1. Cu2La (P6/mmm): MACE-MPA-0 (machine-learned potential) cell volume 63.28 Å³, number of atoms in the cell 3
2. Bi2Zn3Au4 (I4/mmm): r2SCAN+rVV10 cell volume (Z = 2) 342.7 Å³, volume per atom 19.04 Å³
3. W4TaZrNb2Si4 (Amm2): r²SCAN cell volume (Z = 2) 372.3 Å³, volume per atom 15.51 Å³
4. Zn2AuMn (P4/mmm): GGA-PBEsol cell volume 56.34 Å³, number of atoms in the cell 4
5. FeCoAs2 (Pmn21): r²SCAN cell volume 107.2 Å³, number of atoms in the cell 8, volume per atom 13.40 Å³
6. ordered PbSn2Cd0.5Hg0.5Te4 (Fmmm): r²SCAN cell volume 2042 Å³, number of atoms in the cell 64, volume per atom 31.90 Å³
7. HfNbBi2 (P4/nmm): r2SCAN+D4 cell volume 209.0 Å³, number of atoms in the cell 8
8. AgCaP (P63/mmc): r²SCAN cell volume (6 atoms) 125.0 Å³